Within r2SCAN, sodium hexafluoroyttrate (Na$_{3}$YF$_{6}$) (P2$_{1}$, monoclinic) is found to have a magnetic moment per formula unit of 0.00 μB.

Within r²SCAN+rVV10, CuI7 (P1) is found to have a magnetic moment per formula unit of 0.00 μB.

spinel CdCr2Se4 (Fd-3m) was studied in LAK, where its magnetic moment per formula unit equals 6.00 μB.

Sr₂LaGaS₅ (P1̄, no. 2) was studied in r2SCAN, where its magnetic moment per formula unit equals 0.00 μB.

CeCo₄B₄ (P4₂/nmc, no. 137) was studied in r2SCAN, where its magnetic moment per formula unit equals 0.00 μB.

Li$_{3}$TeF (Pm$\bar{3}$m, cubic) was studied in r2SCAN, where its magnetic moment per formula unit equals 0.00 μB.

sodium strontium osmium oxide (NaSr$_{3}$OsO$_{6}$) (R$\bar{3}$c, rhombohedral) was studied in r2SCAN, where its magnetic moment per formula unit equals 0.00 μB.

Within r2SCAN, sodium silver iridium oxide (Na$_{2}$Ag$_{2}$IrO$_{4}$) (P4$_{2}$/m, tetragonal) is found to have a magnetic moment per formula unit of 0.00 μB.

Within r2SCAN, UNb3 (P4/nmm) is found to have a magnetic moment per formula unit of 0.00 μB.

MoFe2Pt3 (P4/mmm) was studied in LDA (remark: other calculations of this phase find no net moment), where its magnetic moment per formula unit equals 6.48 μB.

Within r2SCAN, Ag2Rh3Zn (P4/mmm) (remark: another spin order may be lower) is found to have a magnetic moment per formula unit of 1.92 μB.

rubidium copper vanadium oxide (RbCu$_{2}$VO$_{5}$) (P4mm, tetragonal) was studied in r2SCAN, where its magnetic moment per formula unit equals 0.00 μB.

LiCu2NbSe4 (I-4) was studied in r²SCAN+rVV10, where its magnetic moment per formula unit equals 0.00 μB.

Within PBEsol, cubic quadruple perovskite Mn$_{7}$CaO$_{12}$ (remark: not the ground state) is found to have a magnetic moment per formula unit of 26.53 μB.

Within PBE, intermetallic FePt$_{2}$Ni (Pmmm, orthorhombic) is found to have a magnetic moment per formula unit of 4.38 μB.

Within HSE06, lithium fluoride (LiF) (P$\bar{6}$m2, hexagonal) is found to have a magnetic moment per formula unit of 0.00 μB.